| crystal | space group | functional | shear modulus [GPa] | Young's modulus [GPa] | Poisson ratio | density [g/cm³] | hydrostatic bulk modulus [GPa] | universal anisotropy index |
|---|---|---|---|---|---|---|---|---|
| La2Y5Sc2 | P-1 | DFT (r2SCAN) | 20.3 | 51.1 | 0.26 | 4.61 | 34.7 | 1.8 |
| HfZrPt | P4/mmm | DFT (r2SCAN) | 63.5 | 167 | 0.32 | 13.1 | 151 | 0.45 |
| MnCu4In | F-43m | DFT (r2SCAN) | 50.4 | 133 | 0.32 | 8.53 | 126 | 0.16 |
| SrAlSb | Pnma | r²SCAN+rVV10 | 23.9 | 60.2 | 0.26 | 4.32 | 41.3 | 0.43 |